Simulation summary

formula, space group, method, calculated band-gap energy [eV]
BaMgTe2, Cm, DSH, 2.41